InMg5Y4 (space group #12) by r²SCAN => Bader partial charge averaged over Y sites 1.11 e, Bader partial charge averaged over Mg sites -0.42 e, Bader partial charge averaged over In sites -2.36 e